## Mg2 P4 Si1 Sn1 (Pm, #6)
r²SCANh results
magnetic moment per formula unit: 0.00 μB

## As1 Cu1 Si2 Te1 Zr2 (P4/nmm, #129)
r²SCAN+rVV10 results
magnetic moment per formula unit: 0.00 μB